Simulation summary

Q: What does r2SCAN+rVV10 give for beta-NiZn (Pm-3m)?
A: The cell volume V (Z = 1) is 22.88 Å³.

Task: estimate the DFT-r2SCAN result for hexagonal Mg7Zn6 (P6/mmm).
Answer: cell volume V (13 atoms) 236.3 Å³ and volume per atom 18.18 Å³

Task: estimate the DFT-PBE result for tetragonal MgO2Zn (P4/mmm).
Answer: cell volume V 39.86 Å³ and number of formula units Z 1

Q: What does PBE+D3(BJ) give for monoclinic Se4SnTa (P2/m)?
A: The cell volume V (Z = 1) is 144.8 Å³ and the volume per atom is 24.14 Å³.

Q: What does optB88-vdW give for rhombohedral NbPS2Sc (R3m)?
A: The cell volume V (hexagonal axes) is 294.3 Å³ and the number of formula units Z is 3.

Q: What does DFT-r2SCAN give for ReMoAu10 (Imm2)?
A: The cell volume V (Z = 2) is 411.4 Å³.

Task: estimate the DFT-PBEsol result for monoclinic Cu4GeSi7Sr4 (Cm).
Answer: cell volume V 600.6 Å³ and number of formula units Z 2

Task: estimate the r2SCAN+rVV10 result for monoclinic Ga2GeSiTe2 (Cm).
Answer: cell volume V 325.2 Å³, number of formula units Z 2 and volume per atom 27.10 Å³